Calculated properties

MnCo10B3 (Fm-3m) was studied in DFT-r2SCAN, where its logarithmic volume derivative of the magnetic moment equals 1.20 and its B equals 206 GPa.
Within DFT-r2SCAN, magnesium germanium nitride (MgGeN2) (I-42d) (temperature: 300) is found to have a κL along the highest-κ direction at 300 K (r2SCAN, BTE) of 70.88 W m⁻¹ K⁻¹, a direction-averaged phonon thermal conductivity of the isotopically pure crystal at 300 K from the Boltzmann transport equation with r2SCAN of 75.29 W m⁻¹ K⁻¹, a four-phonon scattering fraction for heat-carrying modes at 300 K from the Boltzmann transport equation with r2SCAN of 1.8 %, a mean free path above which phonons carry half of the heat at 300 K (Boltzmann transport, r²SCAN) of 188.3 nm, an a-axis lattice thermal conductivity at 300 K (r2SCAN, phonon BTE) of 65.55 W m⁻¹ K⁻¹ and a b-axis κl at T = 300 K obtained by solving the BTE with the r²SCAN functional of 65.55 W m⁻¹ K⁻¹.